| Compound | Symmetry | Functional | Magnetic moment per formula unit [μB] |
|---|---|---|---|
| cobalt(III) phosphate | P3121 | r2SCAN+U | 0.00 |